Simulation summary

Zr₂AuGa₃ (space group Fmmm) was studied in DFT-r2SCAN, where its colour CIELAB (L*) equals 77, its colour CIELAB (a*) equals 1, its colour CIELAB (b*) equals -1 and its colour CIELAB (C*) equals 1.
Within DFT-r2SCAN, MnFe6Ga (space group P-6m2) is found to have a colour CIELAB (L*) of 82, a colour CIELAB (a*) of -1, a colour CIELAB (b*) of 1 and a colour CIELAB (C*) of 1.
Within DFT-r2SCAN, BaMg12 (space group I4/mmm) is found to have a colour CIELAB (L*) of 93, a colour CIELAB (a*) of 0.00, a colour CIELAB (b*) of 0.00 and a colour CIELAB (C*) of 0.00.
Pd₂MnIn (space group P4/mmm) was studied in DFT-r2SCAN, where its colour CIELAB (L*) equals 75, its colour CIELAB (a*) equals -1, its colour CIELAB (b*) equals -3 and its colour CIELAB (C*) equals 3.
Within DFT-r2SCAN, Sc2Ga3 (space group Fdd2) is found to have a colour CIELAB (L*) of 78, a colour CIELAB (a*) of 1, a colour CIELAB (b*) of 7 and a colour CIELAB (C*) of 7.
Hf6BBi2 (space group P-62m) was studied in DFT-r2SCAN, where its colour CIELAB (L*) equals 77, its colour CIELAB (a*) equals -2, its colour CIELAB (b*) equals 7 and its colour CIELAB (C*) equals 7.
Within DFT-r2SCAN, Pd₈Se (space group P-62m) is found to have a colour CIELAB (L*) of 84, a colour CIELAB (a*) of 1, a colour CIELAB (b*) of 1 and a colour CIELAB (C*) of 2.
Within r²SCAN+rVV10, Pd₂PTe₂ (space group P6₃/mmc) is found to have a colour CIELAB (L*) of 86, a colour CIELAB (a*) of -3, a colour CIELAB (b*) of 5 and a colour CIELAB (C*) of 6.